Calculated properties

Co2LiSi in Fm-3m was studied in HSEsol, where its conventional cell volume (16 atoms) equals 152.1 Å³.

In₄GeSiS₄ in P3m1, trigonal was studied in HSE06, where its conventional cell volume equals 279.1 Å³, its number of formula units Z equals 1 and its volume per atom equals 27.91 Å³.

the molybdenum tin hafnium selenide MoSnHfSe₆ in P3m1, trigonal was studied in rev-vdW-DF2, where its conventional cell volume equals 213.2 Å³ and its number of formula units Z equals 1.

intermetallic TiPtCu in P4/nmm, tetragonal was studied in N12, where its conventional cell volume (Z = 2) equals 86.26 Å³.